Simulation summary

Task: estimate the RPBE result for the (100) surface of Co2GeAs3 (space group P21) (slab: large).
Answer: adsorption energy of H by RPBE -0.08 eV, adsorption energy of S by RPBE -0.43 eV and adsorption energy of H less that of S by RPBE 0.35 eV

Q: What does RPBE give for a (001)-oriented surface of La3CoSn7 (space group Amm2)?
A: The adsorption energy of H by RPBE is -0.18 eV, the adsorption energy of OH by RPBE is -1.43 eV and the adsorption energy of H less that of OH by RPBE is 1.25 eV.

Task: estimate the RPBE result for the (0001) surface of ZnHf4N3 (space group P63/mmc).
Answer: adsorption energy of H by RPBE -1.17 eV

Q: What does RPBE give for a (100)-oriented surface of Cu2HgGeTe2Se2 (space group C2) (remark: relaxed again to a volume 10% larger than its try's)?
A: The adsorption energy of H by RPBE is 0.85 eV.

Task: estimate the RPBE result for a (01-15)-oriented surface of Fe2Co2Al (space group R-3m).
Answer: adsorption energy of H by RPBE -0.53 eV, adsorption energy of OH by RPBE -0.45 eV and adsorption energy of H less that of OH by RPBE -0.08 eV

Task: estimate the RPBE result for a (001)-oriented surface of La4InTe3 (space group I4/mmm).
Answer: adsorption energy of H by RPBE -0.18 eV, adsorption energy of OH by RPBE -1.35 eV and adsorption energy of H less that of OH by RPBE 1.17 eV

Q: What does RPBE give for a (112)-oriented surface of Ti2RhAl (space group I4/mmm) (slab: large)?
A: The adsorption energy of H by RPBE is -0.67 eV, the adsorption energy of OH by RPBE is -1.61 eV and the adsorption energy of H less that of OH by RPBE is 0.94 eV.